Crystal; Symmetry; Case; Theory; Remark; Result
SrSnO3; Imma, #74; substitutional Li on the Sr site; r2SCAN with HSE06 band edges; The perfect crystal gains by a distortion that a defect or a carrier set off in another calculation, so it is probably unstable at 0 K, and these numbers are for the undistorted form; free-to-bound emission linewidth at room temperature (electron capture in charge state 0) 0.60 eV
La2CuGaSe5; Cmc21, #36; substitutional F on the Se site, on the 4a site, fractional coordinates 0, 0.31, 0.34; r2SCAN+rVV10 with HSE06 band edges; -; 300 K emission peak width (FWHM) for capture of a VBM hole by the -1 charge state 0.43 eV
CaMg3SiN4; I41/a, #88; substitutional Al on the Si site; r2SCAN with HSE06 band edges; further charges may be stable; free-to-bound emission linewidth at room temperature (electron capture in charge state 0) 0.52 eV
diamond cubic Si; Fd-3m; F on Si's site; r2SCAN with HSE06 band edges; -; 300 K emission peak width (FWHM) for capture of a VBM hole by the 0 charge state 0.22 eV